First-principles data

At the SOGGA level, Hg3NBr3 (No. 6) shows a unit-cell volume (Z = 1) of 183.2 Å³.